First-principles data

[r²SCAN] Ga4SnO7 (Pmn21): unit-cell volume = 349.7 Å³, number of atoms in the cell = 24, volume per atom = 14.57 Å³
[r²SCAN] Gd3AlO (P4/mbm): unit-cell volume = 221.7 Å³, number of atoms in the cell = 10, volume per atom = 22.17 Å³